First-principles data

ordered RuSi₁.₅Ge₀.₅ (#224); MACE-MPA-0 (machine-learned potential); unit cell volume 189.2 Å³; number of atoms in the cell 12; volume per atom 15.77 Å³
ordered Mg₀.₅Hg₀.₅Te (#115); BLYP; unit cell volume 151.1 Å³; number of atoms in the cell 4
ZnHg₂Se₃ (#8); PET-OMAD-S (machine-learned potential); unit cell volume 318.8 Å³; number of atoms in the cell 12
In₂Ni (#225); hybrid DFT (HSE06); unit cell volume 234.7 Å³; number of atoms in the cell 12
Nb2MoSe (P4/nmm); DFT (r2SCAN); unit cell volume 148.1 Å³; number of formula units Z 2
ZrVSn (I4/mmm); PET-MAD-S 1.6 (machine-learned potential); unit cell volume 237.4 Å³; number of atoms in the cell 12
Cu₂Se (copper(I) selenide) (#224); revPBE; unit cell volume (Z = 2) 155.1 Å³; volume per atom 25.86 Å³
CuLaSb₂ (#129); DFT (r2SCAN); unit cell volume 201.0 Å³; number of formula units Z 2